Computed values

Task: estimate the r2SCAN+rVV10 result for Rb4HgCl6 (rubidium mercury chloride) (R-3c).
Answer: theoretical direct band gap with SOC 3.29 eV

Task: estimate the r2SCAN+rVV10 result for Bi2O2IBr (P4mm).
Answer: theoretical direct band gap with SOC 1.67 eV

Task: estimate the r2SCAN+rVV10 result for TaTeCl9 (P-1).
Answer: theoretical direct band gap with SOC 2.85 eV

Task: estimate the r2SCAN+rVV10 result for K2SrCeTe4 (P2/m).
Answer: theoretical direct band gap with SOC 0.47 eV

Task: estimate the r2SCAN+rVV10 result for Rb3Ca2PaSe6 (C2/m).
Answer: theoretical direct band gap with SOC 1.92 eV

Task: estimate the r2SCAN result for Zr2Ir2BiAs (zirconium iridium bismuth arsenide) (Pm).
Answer: theoretical direct band gap with SOC 0.31 eV

Task: estimate the r2SCAN result for ZnSn(SO4)3 (R3c).
Answer: theoretical direct band gap with SOC 3.43 eV

Q: What does r2SCAN+rVV10 give for Pb3(AsO4)Br3 (R3m)?
A: The theoretical direct band gap with SOC is 3.31 eV.

Task: estimate the r2SCAN result for BaSrYBiO6 (F-43m).
Answer: theoretical direct band gap with SOC 3.00 eV

Task: estimate the r2SCAN result for TlCu3Se2 (thallium copper selenide) (C2/m).
Answer: theoretical direct band gap with SOC 0.36 eV

Task: estimate the r2SCAN+rVV10 result for C6H15SSb (P31c).
Answer: theoretical direct band gap with SOC 4.12 eV

Q: What does r2SCAN give for CaTeF6 (Fm-3m)?
A: The theoretical direct band gap with SOC is 4.52 eV.